Calculated properties

Gd2 O3 [R-3c, no. 167] by TASK (remark: other calculations of this phase find no net moment) → total spin moment 14.0 μB per formula unit
As1 Fe2 [Pnma, no. 62] by r²SCAN → net moment 0.00 μB per formula unit
Mg3Rh2Sb4 [Cc] by r2SCAN+rVV10 → total magnetic moment 0.00 μB/formula unit
Cs2 Pt1 [P63/mmc, no. 194] by PBE0 → magnetic moment per formula unit 0.00 μB